Simulation summary

Within LDA, KLaTe2 (R-3m) is found to have a unit-cell volume (hexagonal axes) of 430.6 Å³ and a number of formula units Z of 3.
CrNiF6 (R-3, no. 148) was studied in PET-OMat-S (machine-learned potential), where its unit-cell volume (hexagonal axes, 24 atoms) equals 304.6 Å³ and its volume per atom equals 12.69 Å³.
Within LDA, AgIn2Au (Cmmm, no. 65) is found to have a unit-cell volume of 160.3 Å³ and a number of atoms in the cell of 8.
CaC2-I (I4/mmm) was studied in r²SCAN, where its unit-cell volume equals 96.07 Å³ and its number of formula units Z equals 2.
Sc4MgAl3 (P4/mmm) was studied in r²SCAN, where its unit-cell volume equals 159.7 Å³, its number of atoms in the cell equals 8 and its volume per atom equals 19.96 Å³.
InSeH (P1, no. 1) was studied in rev-vdW-DF2, where its unit-cell volume equals 151.1 Å³ and its number of atoms in the cell equals 6.
CaClI (C2/m) was studied in rev-vdW-DF2, where its unit-cell volume (12 atoms) equals 410.4 Å³.
Within r²SCAN, Ag2AuAl (C2/m, no. 12) is found to have a unit-cell volume (Z = 2) of 132.9 Å³.